LiMg2AlS4 in Pmn21 was studied in r²SCAN shifted to the HSE06 gap, where its refractive index n along [100] at λ = 589 nm equals 2.04, its refractive index at 589 nm for light polarized along b equals 2.05 and its refractive index n_c at 589 nm equals 2.06.

Within DFT-HSE06, Sr_K in AuK₅P₂ in P6₃/mmc (site 4f at 1/3 2/3 0.05) is found to have a donor level (+/0) above E_v of 1.19 eV and a donor level (+/0) below E_c of 0.04 eV.

Within a photovoltaic cell's simulation (drift-diffusion, with HSE06's gap and AMSET on r²SCAN's bands), SnHgLi₂Se₄ in Pmn2₁ (light: lamp, lifetime: 1, gap: HSE06, bands: semilocal) is found to have a photovoltaic efficiency η under lamplight of 26.0 %, an open-circuit voltage under lamp illumination of 0.88 V, a short-circuit current per unit incident power under lamp illumination of 388 mA/W and a FF under lamp light of 76 %.

AlGe₂N₄ in I4̄2d was studied in DFT-r2SCAN, where its Fermi velocity (RMS average) equals 3.72 10⁵ m/s, its plasma energy along the a direction equals 2.28 eV, its ħω_p,b equals 2.28 eV and its plasma energy along the c direction equals 2.28 eV.